Calculated properties

| Formula | Symmetry | Case | Method | Remark | Computed electronic band gap [eV] |
|---|---|---|---|---|---|
| Sr$_2$GaSbAs | P2$_1$/m, monoclinic | - | HSE06 | - | 0.00 |
| TlNiO$_3$ | Pnma, orthorhombic | (001) surface plane, 10.4 Å thin film | HISS | doubtful | 0.68 |